## YAuOTe [Cmme]
DFT-HSE06 results
calculated direct band gap: 1.25 eV
calculated E_g^SOC: 0.70 eV
calculated lowest direct bandgap including spin-orbit interaction: 1.04 eV

## ScNiIn [P-62m]
DFT-r2SCAN results
ε_2^inter(0.5 eV): 33
ε_2^inter(0.75 eV): 33
ε_2^inter(1 eV): 31
ε_2^inter(1.25 eV): 24
ε_2^inter(1.5 eV): 24
ε_2^inter(2 eV): 25

## 4H-germanium [P6_3/mmc], (10-11) facet, top layer Ge, then Ge and Ge, from the bulk band edges
DFT-r2SCAN results
surface electron affinity χ: 4.24 eV
experimental value: Ge (cubic, Fd-3m): surface electron affinity 4.13 eV

## Sc2B2N [R-3m]
DFT-PBEsol results
bulk modulus: 203 GPa